Mn<sub>4</sub>SnTe<sub>8</sub> (manganese tin telluride) (space group R-3m), tin-119 Mössbauer spectra by r2SCAN+rVV10 -> isomer shift at Sn nuclei (CaSnO<sub>3</sub> or SnO<sub>2</sub> standard) 3.12 mm/s, quadrupolar splitting for Sn 0.23 mm/s, EFG tensor eigenvalue V<sub>zz</sub> for Sn -2.81 ×10²¹ V/m², Sn-site field-gradient asymmetry parameter 0.00
Ac<sub>2</sub>BiIrO<sub>8</sub> (actinium bismuth iridium oxide) (space group P-1) by HSE06 -> magnitude of the largest Ir magnetic moment within atomic spheres 0.88 μB, magnitude of the largest O magnetic moment within atomic spheres 0.22 μB
Ta<sub>2</sub>C (tantalum carbide) (space group Pnnm) by PBEsol+SOC -> electrical resistivity along the a axis at 300 K 31 μΩ·cm, ρ<sub>b</sub>(300 K) 33 μΩ·cm, ρ<sub>c</sub>(300 K) 38 μΩ·cm; vs experiment: Ta2C (hexagonal): resistivity 80 μΩ cm; TaC0.50 (alloy, β (hexagonal Ta2C)): resistivity 80.25 μΩ cm
BaCu2P4 (space group Fddd), holes by HSE06+SOC -> peak thermoelectric power factor per relaxation time at 300 K 5.4 ×10¹⁰ W/(m K² s), peak thermoelectric power factor per relaxation time at 600 K 14 ×10¹⁰ W/(m K² s), peak thermoelectric power factor per relaxation time at 900 K 23 ×10¹⁰ W/(m K² s)
half-Heusler NbRuSb (space group F-43m), Se on Sb's site by DD-RSH-CAM (remark: further charges may be stable) -> trap level E<sub>t</sub> − E<sub>v</sub> (+/0) 0.82 eV, trap depth E<sub>c</sub> − E<sub>t</sub> (+/0) 0.00 eV
Ta<sub>2</sub>NbSi<sub>3</sub>C<sub>6</sub> (space group P3m1) by PBEsol -> stiffness matrix element C33 383.4 GPa, stiffness matrix element C44 22.59 GPa, Poisson's ratio ν<sub>H</sub> in the Hill approximation 0.359
VCoNi<sub>2</sub> intermetallic (space group Amm2) by r2SCAN -> mean atomic volume 10.9 A^3/atom
Y<sub>3</sub>Sb<sub>2</sub>Se (space group P-3m1) by r2SCAN+rVV10 -> EFG tensor eigenvalue V<sub>zz</sub> for Sb 1.49 ×10²¹ V/m², Sb-site field-gradient asymmetry parameter 0.00, magnitude of C<sub>Q</sub>(Sb) 19.5 MHz, Sb NQR frequency ν<sub>NQR</sub> (highest line) 5.85 MHz, EFG tensor eigenvalue V<sub>zz</sub> for Se -4.28 ×10²¹ V/m², Se-site field-gradient asymmetry parameter 0.00
I4/mmm Ba4As2O(001) on Ama2 Sr2GeSe4(010) by r2SCAN+rVV10 with HSE06 band edges -> band offset VBM(Ba<sub>4</sub>As<sub>2</sub>O) − VBM(Sr<sub>2</sub>GeSe<sub>4</sub>) 2.00 eV, band offset CBM(Ba<sub>4</sub>As<sub>2</sub>O) − CBM(Sr<sub>2</sub>GeSe<sub>4</sub>) 0.50 eV
MgSn<sub>4</sub>Se<sub>5</sub> (magnesium tin selenide) (space group R-3m), +1% biaxial (0001) strain at constant perpendicular cell length by r2SCAN -> wavenumber of the lowest-lying optical phonon at the Brillouin zone centre (negative if imaginary) -34.07 cm^-1
Zr<sub>6</sub>AlTe<sub>2</sub> (zirconium aluminum telluride) (space group P-62m) by r2SCAN -> phonon free energy F<sub>ph</sub>(50 K) 29 meV atom⁻¹, phonon free energy F<sub>ph</sub>(100 K) 25 meV atom⁻¹, phonon free energy F<sub>ph</sub>(200 K) 4 meV atom⁻¹, phonon free energy F<sub>ph</sub>(298 K) -27 meV atom⁻¹, phonon free energy F<sub>ph</sub>(600 K) -167 meV atom⁻¹, phonon free energy F<sub>ph</sub>(1000 K) -412 meV atom⁻¹
TaNi3 (space group Pm-3m) by WC -> DOS within ~0.2 eV of E<sub>F</sub> 1.978 states/eV per atom, mean magnitude of the group velocity on the Fermi surface 1.383 10⁵ m/s
CsGaBr<sub>3</sub> (cesium gallium bromide) (space group P2<sub>1</sub>/c) by r2SCAN+rVV10 -> smallest gallium–gallium separation d<sub>min</sub> 2.37 angstrom, closest Ga–Br contact distance 2.38 angstrom, closest Cs–Br contact distance 3.61 angstrom
FeIn<sub>2</sub>AlO<sub>6</sub> (iron indium aluminum oxide) (space group R3) by r2SCAN+U -> distance to the convex hull 60 meV atom⁻¹, ρ 6.27 g/cm³
BaYb2I6 (space group P-31m) by r2SCAN+rVV10 -> average volume of barium atoms by Bader partitioning 30.1 Å³, average volume of ytterbium atoms by Bader partitioning 18.1 Å³, average volume of iodine atoms by Bader partitioning 54.4 Å³
AgIn intermetallic (space group P-6m2) by r2SCAN -> Ag 4d PDOS per atom integrated over occupied states 9.8, occupied Ag 4d band centre relative to E<sub>F</sub> -5.30 eV, In 5s PDOS per atom integrated over occupied states 1.3, occupied In 5s band centre relative to E<sub>F</sub> -5.60 eV, In 5p PDOS per atom integrated over occupied states 2.2, occupied In 5p band centre relative to E<sub>F</sub> -3.74 eV
BaTaCoO<sub>6</sub> (barium tantalum cobalt oxide) (space group P312), uud spin arrangement by N12 -> largest local spin magnetic moment μ<sub>spin</sub> 1.079 μB, ΔE with respect to the parallel-spin start 67.09 meV per Co atom
BiMnO<sub>3</sub> (bismuth manganese oxide) (space group P2<sub>1</sub>/m) by r2SCAN+U -> maximum local magnetic moment 3.32 μB, saturation magnetic polarisation J<sub>s</sub> 0.00 T, FM stabilisation energy against the most favourable competing order -46 meV per magnetic atom; vs experiment: BiMnO3 (monoclinic perovskite, C2): ordered moment 3.2 μB (for Mn, 20 K, neutron powder diffraction); BiMnO3 (monoclinic perovskite, C2/c): saturation moment per atom 0.72 μB
MoPt2Ge2Si (space group Pmc21) by r2SCAN -> ⟨ε<sub>2</sub>^inter⟩ (800–2500 nm) 14
Y3Pt4Ge6 (space group P21/m), interstitial H by r2SCAN -> binding energy of a single interstitial H atom 0.14 eV, relaxation volume Ω<sub>rel</sub> of an interstitial hydrogen atom 0.2 Å³, M<sub>tot</sub>(host cell + one H atom) − M<sub>tot</sub>(host cell) 0.00 μB
MgGa<sub>2</sub>SnN<sub>4</sub> (magnesium gallium tin nitride) (space group I-42m) by r2SCAN (remark: signs depend on the cell's orientation) -> Pockels coefficient r<sub>63</sub> 0.32 pm/V, Pockels coefficient r<sub>41</sub> 0.32 pm/V
Mg<sub>2</sub>SiO<sub>4</sub> (space group P-3m1) by HSE06 -> calculated minimum direct band gap 6.67 eV; vs experiment: Mg2SiO4 (forsterite, Pnma): band gap 8.7 eV (300 K, normal-incidence specular reflectance)
NaTl-type LiGa, hole carriers by HSE06+SOC -> Seebeck coefficient (1e+18 cm⁻³ doping, 900 K) 1 uV/K, Seebeck coefficient (1e+19 cm⁻³ doping, 900 K) 2 uV/K, Seebeck coefficient (1e+20 cm⁻³ doping, 900 K) 12 uV/K, Seebeck coefficient (1e+21 cm⁻³ doping, 900 K) 36 uV/K
BaLa<sub>3</sub>S<sub>4</sub> (barium lanthanum sulfide) (space group P6<sub>3</sub>/mmc) by r2SCAN+rVV10 -> average volume of barium atoms by Bader partitioning 27.7 Å³, average volume of lanthanum atoms by Bader partitioning 22.7 Å³, average volume of sulfur atoms by Bader partitioning 29.5 Å³
Ta<sub>5</sub>GaP<sub>2</sub> (tantalum gallium phosphide) (space group I4/mcm) by r2SCAN -> EFG tensor eigenvalue V<sub>zz</sub> for Ga 2.06 ×10²¹ V/m², Ga-site field-gradient asymmetry parameter 0.00, magnitude of C<sub>Q</sub>(Ga) 8.53 MHz, Ga NQR frequency ν<sub>NQR</sub> (highest line) 4.26 MHz, EFG tensor eigenvalue V<sub>zz</sub> for P 1.79 ×10²¹ V/m², P-site field-gradient asymmetry parameter 0.17
Mg<sub>2</sub>ZrN<sub>2</sub> (magnesium zirconium nitride) (space group P-3m1) by r2SCAN -> superconducting gap Δ 0.019 meV, London penetration length 57 nm, superconducting coherence length 4900 nm, phonon-enhanced Sommerfeld coefficient 3.6 mJ/(K² mol of formula units), total DOS at the Fermi level (both spins) 0.23 per eV per atom, ω<sub>p</sub> 4.0 eV
Cs<sub>4</sub>Mg<sub>3</sub>H<sub>10</sub> (cesium magnesium hydride) (space group Cmce), small electron polaron by r2SCAN (remark: no self-trapped carrier was found) -> self-trapping energy 0.00 eV
Cs2CdFe(CN)6 (space group Fm-3m) by r2SCAN shifted to the HSE06 gap -> n<sub>∞</sub> 1.71, optical dielectric constant 2.93, real refractive index (589 nm) 1.74, Abbe number 39, direct absorption onset at α = 1 μm⁻¹ 5.96 eV, calculated absorption onset energy minus bandgap 0.25 eV
Ga<sub>5</sub>PAs<sub>4</sub> (space group I-4) by evGW0@PBEsol -> calculated min. direct gap 1.640 eV; vs experiment: GaP0.2As0.8 (alloy, F-43m): band gap 1.67 eV (polycrystal, 1e+17 carriers per cm³, 300 K, direct, electroreflectance)
CaY<sub>3</sub>In<sub>4</sub> intermetallic (space group R-3m) by r2SCAN -> ⟨ε<sub>2</sub>^inter⟩ (800–2500 nm) 27
monolayer antimonene on Al(110) by r2SCAN+rVV10 -> unrelaxed separation energy per unit area 0.741 J m-2, interface distance d 2.50 angstrom, contact work function 4.19 eV
ErAgSn intermetallic (space group P6<sub>3</sub>mc), hole carriers by r2SCAN+SOC (remark: The undoped crystal's own electrons and holes change the coefficient by 10 μV/K or more up to 10²⁰ per cm³ at 300 K, up to 10²⁰ at 600 K and up to 10²¹ at 900 K, and the second set's often at heavier doping and lower temperature too. Those values, of which some even have their sign reversed, hang on the overlap, and on giving electrons and holes the same relaxation time. r2SCAN can close a real gap. In the DFT code and without spin-orbit coupling, HSE06 gives these bands no gap) -> Seebeck coefficient (1e+18 cm⁻³ doping, 300 K) -14 uV/K, Seebeck coefficient (1e+19 cm⁻³ doping, 300 K) -14 uV/K, Seebeck coefficient (1e+20 cm⁻³ doping, 300 K) -14 uV/K, Seebeck coefficient (1e+21 cm⁻³ doping, 300 K) 7 uV/K